Computed values

| compound | symmetry | theory | remark | net moment [μB/formula unit] |
|---|---|---|---|---|
| PrZnGeO | P4/nmm, no. 129 | r²SCAN | 4f moments left out | 0.00 |
| lead tin telluride PbSn2Te3 | Cmc2_1, no. 36 | r2SCAN+rVV10 | - | 0.00 |